{"formula": "Sr7Sn3O2", "sg": "Cmmm", "xc": "DFT-HSE06", "calculated band gap including spin-orbit coupling [eV]": 0.00}
{"formula": "As₂CaIrRh", "sg": "I-4m2", "xc": "DFT-r2SCAN", "calculated band gap including spin-orbit coupling [eV]": 0.00}
{"formula": "Pd₄Sn₃Sr₄", "sg": "C2/c", "xc": "DFT-r2SCAN", "calculated band gap including spin-orbit coupling [eV]": 0.00}
{"formula": "Au₂Ca₂Sn", "sg": "P4/mbm", "xc": "DFT-r2SCAN", "calculated band gap including spin-orbit coupling [eV]": 0.00}